Computed values

Task: estimate the r²SCAN+rVV10 with HSE06 band edges result for P4/nmm SnO(001) on I-42d ZnGeP2(100).
Answer: barrier height for holes going from SnO to ZnGeP2 0.11 eV and barrier height for electrons going from ZnGeP2 to SnO -1.52 eV

Q: What does r²SCAN+U+rVV10 shifted to the HSE06 gap give for Cl6CuRbV [No. 5]?
A: The refractive index at 589 nm at 33° to the c axis is 1.73, the 589 nm refractive index along an indicatrix axis inclined at 37° to a is 1.90 and the real part of the refractive index for E ∥ b at 589 nm is 1.92.

Q: What does r²SCAN+rVV10 give for InSiTe3 [No. 12]?
A: The max. phonon frequency is 486 cm-1, the average phonon frequency is 145 cm-1, the Debye temperature from the mean phonon frequency is 278 K, the width of the largest phonon bandgap is 115 cm-1, the zero-point energy (ZPE) is 26.9 meV atom⁻¹ and the specific heat capacity at constant volume c_V (T = 298 K) is 0.223 J/(g K).

Q: What does r2SCAN meta-GGA give for OSc2Se2 [No. 12] (T/K = 600)?
A: The cutoff frequency for 50% of the phonon heat transport is 60 cm-1 and the cutoff frequency for 90% of the phonon heat transport is 171 cm-1.

Task: estimate the r2SCAN meta-GGA result for Sr3MgAl8 [R3m].
Answer: elastic constant C11 92.2 GPa, elastic constant C12 36.2 GPa, elastic constant C13 33.1 GPa, elastic constant C33 98.4 GPa, elastic constant C44 17.1 GPa and elastic constant C14 4.2 GPa

Task: estimate the r2SCAN meta-GGA result for HfNi6Ge6 [P6/mmm] (+0.75% biaxial strain in the (0001) plane).
Answer: a 5.106 Å, lattice constant c 7.691 Å, crystallographic density D_x 9.240 g/cm3, avg. NN distance r_NN 2.442 Å, minimum distance from Ni to its nearest neighbors 2.419 Å and distance from Ni to its farthest first-shell neighbor 2.646 Å

Q: What does r2SCAN meta-GGA give for Ga2LiPt2Th [No. 164]?
A: The Drude plasma frequency is 4.51 eV, the square root of the mean-square Fermi velocity is 5.24 ×10⁵ m/s, the product of resistivity and mean free path is 14.1 ×10⁻¹⁶ Ω m², the minimum plasma energy ħω_p is 3.71 eV, the largest intraband plasma frequency is 4.87 eV and the electrical resistivity times electron mean free path (ρ·λ) for transport along the best axis is 12.6 ×10⁻¹⁶ Ω m².

Task: estimate the r²SCAN+DMFT at 600 K with a fixed double counting result for Mn3Sn [No. 225] (double counting: fixed, bands: r2scan, kelvin: 600).
Answer: magnetic-ion contribution to the states at the poorer edge of the DMFT gap (0 if there is no gap or a wide band sets it) 0.00 % and mean persistent Mn moment (DMFT) 3.31 Bohr magnetons

Q: What does r²SCAN+U give for FeO6SbV [No. 102] (T/K = 300)?
A: The lattice thermal conductivity is 14 W m-1 K-1, the monoisotopic lattice thermal conductivity is 14 W m-1 K-1, the lattice thermal conductivity of a polycrystal with 100 nm grains is 8.5 W m-1 K-1, the lattice contribution to the thermal diffusivity is 4.8 mm²/s, the heat capacity at constant volume (C_v) is 2.85 MJ/(m³ K) and the specific-heat-weighted anharmonic phonon linewidth in percent of frequency is 1.5.

Q: What does DFT-LDA give for Cd2MgTe4Zn [No. 8]?
A: The directionally averaged hole effective mass (harmonic mean) is 0.292 m_0, the modulus of rigidity (Hill average) is 13.15 GPa, the isotropic Young's modulus in the Voigt–Reuss–Hill (VRH) scheme is 36.25 GPa, the max. Γ phonon freq. (computed cell) is 284.6 cm-1, the polycrystalline Poisson's ratio ν (Hill average) is 0.378 and the longitudinal sound velocity v_l (polycrystalline) is 3.488 km/s.

Q: What does DFT (PBEsol) give for LaLuP2 [No. 123]?
A: The bulk modulus B is 83 GPa.

Task: estimate the r²SCAN+rVV10 result for Bi2OSe2(100) [No. 12].
Answer: surface ionization potential (IP) 5.28 eV